Calculated properties

AlV3 (space group Cmmm) by PBEsol+DMFT → electronic heat capacity coefficient 15.996 mJ/(mol K²)
Cu3Co2Zr3 (space group P-62m) by PBEsol+DMFT → electronic heat capacity coefficient 20.528 mJ/(mol K²)
PbFeGe (space group Ima2), keeping the FeSnPb lattice by PBEsol+DMFT → electronic heat capacity coefficient 73.08 mJ/(mol K²)
BaMoAsO6 (space group P-31m) by PBEsol+DMFT → electronic heat capacity coefficient 25.128 mJ/(mol K²)
RhLaPF (space group P4/nmm), (100) face, 7.8 Å thin film by PBEsol+DMFT → electronic heat capacity coefficient 4.964 mJ/(mol K²)
FeVAs2 (space group Pmc2_1) by PBEsol+DMFT → electronic heat capacity coefficient 44.00 mJ/(mol K²)
L11 PdAg (space group R-3m) by PBEsol+DMFT → electronic heat capacity coefficient 1.230 mJ/(mol K²)
Al2Ir2FeMnNb2 (space group P-4m2) by PBEsol+DMFT → electronic heat capacity coefficient 35.024 mJ/(mol K²)